Q: What does r²SCAN give for WNiIr2 (I4/mmm)?
A: The cohesive energy with spin-orbit coupling is 6.49 eV/atom.

Task: estimate the r²SCAN result for monoclinic Ti8InSb2 (C2/m) (remark: metallic, and in good metals electrons carry most of the heat).
Answer: bulk over shear modulus 2.26, longitudinal sound speed 5.23 km/s, transverse sound speed 2.76 km/s, mean sound speed 3.08 km/s, Debye temperature 346 K and minimum lattice thermal conductivity 0.85 W/(m K)

Task: estimate the HSE06 result for monoclinic Np2BrF6 (C2/m).
Answer: theoretical least direct gap 0.33 eV

Q: What does r²SCAN+rVV10 give for trigonal ordered Cd0.5Zn0.5Te (P3m1)?
A: The percent change of axes for 1 percent of volume (a) is 0.36 and the percent change of axes for 1 percent of volume (c) is 0.27.

Task: estimate the DD-RSH-CAM result for an O vacancy defect (Vac_O) in orthorhombic ordered Sr0.5Ca0.5TiO3 (Pmc21) (Wyck. 2b, frac. coords. 0.5 0.32 0.49) (remark: further charges may be stable).
Answer: transition level above valence band (+2/+1) 4.71 eV

Q: What does r²SCAN give for LaAu9Bi2 (R-3m)?
A: The mean interband ε2 from 800 to 2500 nm is 39.

Task: estimate the r²SCAN result for cubic Ta6PtGa (Pm-3) (remark: metallic, and in good metals electrons carry most of the heat).
Answer: bulk over shear modulus 2.18, longitudinal sound speed 4.64 km/s, transverse sound speed 2.48 km/s, mean sound speed 2.77 km/s, Debye temperature 319 K and minimum lattice thermal conductivity 0.80 W/(m K)

Q: What does r²SCAN give for tetragonal Mo5Ge3 (I4/mcm) (absolute temperature 600 K) (remark: metallic, and in good metals electrons carry most of the heat; the lattice part leaves out scattering by electrons, so may be too high)?
A: The lattice thermal conductivity is 4.2 W/(m K), the isotopically pure lattice thermal conductivity is 4.3 W/(m K), the lattice thermal conductivity in 100 nm grains is 3.4 W/(m K), the lattice thermal diffusivity is 1.5 mm²/s, the isochoric heat capacity is 2.71 MJ/(m³ K) and the heat capacity weighted anharmonic linewidth percent of frequency is 1.6.

Q: What does r²SCAN+rVV10 with HSE06 band edges give for Ni(111)/single-layer GaSe (remark: this method failed a lab check: a barrier's change between two contacts, against spectra)?
A: The electron barrier is 0.893 eV and the hole barrier is 2.09 eV.

Task: estimate the r²SCAN+rVV10 result for tetragonal Hf3Se2 (I4/mmm).
Answer: nearest neighbours (Hf–Se) 2.71 Å

Task: estimate the r²SCAN+SOC result for CB electrons in tetragonal ThNI (P4/nmm).
Answer: Seebeck coefficient at 900 K (doping 1e+18 per cm³) -630 μV/K, Seebeck coefficient at 900 K (doping 1e+19 per cm³) -432 μV/K, Seebeck coefficient at 900 K (doping 1e+20 per cm³) -238 μV/K and Seebeck coefficient at 900 K (doping 1e+21 per cm³) -96 μV/K

Q: What does r²SCAN+U give for K5Cu3O4 (P-1)?
A: The density is 2.93 g/cm³ and the energy above competing phases is 28 meV/atom.

Task: estimate the r²SCAN+rVV10 with HSE06 band edges result for a Mg atom occupying an In lattice site (Mg_In) in monoclinic InSb2S4Cl (C2/m) (under the most favorable growth conditions for the defect).
Answer: formation energy with Fermi level at valence band top (charge 0) 1.72 eV and formation energy with Fermi level at valence band top (charge -1) 1.73 eV

Q: What does HSE06 give for monoclinic CaPtSi (P21/c)?
A: The theoretical band gap is 0.00 eV.

Q: What does r²SCAN give for a random alloy of Cu2Hg0.5Mn0.5SnS4 (I-42m)?
A: The mean sizes of spin moments in atomic spheres (Mn) is 4.17 μB.

Q: What does r²SCAN give for orthorhombic TmSnGe (Cmcm)?
A: The states at the Fermi level per eV per atom of its element (Tm 5d) is 0.48, the states at the Fermi level per eV per atom of its element (Sn 5s) is 0.036, the states at the Fermi level per eV per atom of its element (Sn 5p) is 0.36, the states at the Fermi level per eV per atom of its element (Ge 4s) is 0.028 and the states at the Fermi level per eV per atom of its element (Ge 4p) is 0.22.

Q: What does r²SCAN give for SrNi2Sb2 (P-3m1)?
A: The density of states within about 0.2 eV of the Fermi level is 0.607 states/eV per atom.

Task: estimate the r²SCAN result for BaMg2V2O8 (R-3).
Answer: rms displacement along one axis at 298 K (Ba) 0.102 Å, rms displacement along one axis at 298 K (Mg) 0.080 Å, rms displacement along one axis at 298 K (V) 0.069 Å and rms displacement along one axis at 298 K (O) 0.091 Å

In experiments on LiReO4 (phase not stated), the formation enthalpy is -1.831 eV/atom (298 K).
Task: estimate the r²SCAN result for tetragonal LiReO4 (P42/mnm).
Answer: energy of formation -1.98 eV per atom

Q: What does r²SCAN+rVV10 give for BaAg2S2 (I41/amd)?
A: The bulk over shear modulus is 2.90, the longitudinal sound speed is 3.38 km/s, the transverse sound speed is 1.64 km/s, the mean sound speed is 1.85 km/s, the Debye temperature is 185 K and the minimum lattice thermal conductivity is 0.42 W/(m K).

Q: What does mBEEF give for cubic Fe6PtPd (Fm-3m)?
A: The net moment is 2.30 μB per atom.

Q: What does r²SCAN and r²SCAN+rVV10 give for cubic perovskite CsCaBr3 (Pm-3m)?
A: The highest polar longitudinal frequency is 258 cm-1.

Q: What does r²SCANh give for monoclinic Cu2Nb7TcO20F (Cm)?
A: The net moment is 0.00 μB per atom.

Q: What does HSE06 give for monoclinic CH4MoN2O4 (P2/c)?
A: The theoretical least direct gap is 4.36 eV and the theoretical band gap with spin-orbit coupling is 4.22 eV.

Task: estimate the r²SCAN result for Ca3Ni4Al7 (C2/m).
Answer: states at the Fermi level 0.41 per eV per atom

Q: What does Stillinger-Weber (force field) give for rhombohedral ordered Cd0.6Hg0.4Se0.2Te0.8 (R3m)?
A: The lowest optical phonon at the zone centre (negative if imaginary) is 25.97 cm⁻¹.

Task: estimate the r²SCAN result for monoclinic ordered CaHf0.5Zr0.5O3 (P21/c).
Answer: gap slope with pressure 12.2 meV/GPa, theoretical gap slope with log volume -2.03 eV, theoretical least direct gap slope with log volume -2.03 eV and hydrostatic bulk modulus 166 GPa

Q: What does Boltzmann equation in r²SCAN+rVV10 give for rhombohedral CrSnSe3 (R-3)?
A: The share of the lattice thermal conductivity that is tunnelling between modes at 300 K by the Boltzmann equation in r2SCAN is 2.00 % and the mean width of the phonons, as a share of their frequency, in r2SCAN with dispersion forces at 300 K is 1.2 %.

Q: What does rVV10 give for rhombohedral ordered InSe0.75S0.25 (R3m) (biaxial ε_∥ = -1%, (0001) plane)?
A: The lowest optical phonon at the zone centre (negative if imaginary) is 19.31 cm⁻¹.

Q: What does r²SCAN+rVV10 give for cubic Cu3HfTe4 (P-43m)?
A: The reflectance (450 nm) is 37 %, the reflectance (550 nm) is 29 %, the reflectance (633 nm) is 23 % and the reflectance (650 nm) is 22 %.

Task: estimate the r²SCAN result for CuAl2Cr3S8 (R3m).
Answer: highest phonon frequency 461 cm-1, highest longitudinal phonon frequency at gamma 457 cm-1, mean phonon frequency 263 cm-1, Debye temperature of the mean phonon frequency 505 K, widest phonon gap 0 cm-1 and zero point energy 49.0 meV/atom

Task: estimate the HSE06 result for rhombohedral Pb4SnS4Se (R3m).
Answer: lowest optical phonon at the zone centre (negative if imaginary) -26.36 cm⁻¹